Calculated properties

- Y6InGa2 (space group #71): r2SCAN meta-GGA imaginary dielectric function ε_2 (interband only) at 0.5 eV 36, imaginary dielectric function ε_2 (interband only) at 0.75 eV 38, imaginary dielectric function ε_2 (interband only) at 1 eV 35, imaginary dielectric function ε_2 (interband only) at 1.25 eV 33, imaginary dielectric function ε_2 (interband only) at 1.5 eV 25, imaginary dielectric function ε_2 (interband only) at 2 eV 15
- Sc2ZrN2 (space group #164): r²SCAN+rVV10 cell volume per atom 14 Å3/atom
- SrZn2GaSi (space group #107): GGA-PBEsol lowest zone-center optical phonon frequency (negative if imaginary) 80.67 1/cm
- Ca2Pt4Al3Sn (space group P-4m2): r2SCAN meta-GGA wavelength of the dip in reflectivity 540 nm, reflectance at the dip 58 %
- WAlB MAB phase: r2SCAN meta-GGA C44 213 GPa, C55 186 GPa, C66 197 GPa
- Sr(H2PO2)2 (space group C2/c), (110) surface, ending in H over half a plane of O and P, from the bulk band edges: r²SCAN+rVV10 E_vac − E_VBM 7.1 eV
- Sn2Cu (space group #140): r²SCAN+SOC density of states within about 0.4 eV of the Fermi energy 0.381 states/eV per atom
- Ag2CdGeSe4 (space group Pc): HSE06 hybrid DFT net magnetic moment μ 0.0 μB/atom